awaruite (FeNi3)
functional: r2SCAN
strain ε of the best symmetry-retaining coincidence lattice with MgO(001): 15.4 %
smallest commensurate supercell area on MgO(001) with strain ≤ 2%: 115 Å²
epitaxial strain on MgO(001) (best simple symmetry-preserving lattice match): 15.4 %
ε_misfit on MgO(001) (best simple lattice match): 15.4 %